Simulation summary

r2SCAN meta-GGA run on CrCo2Zn2 (space group I4/mmm) finished: conventional cell volume = 119.8 Å³, number of formula units Z = 2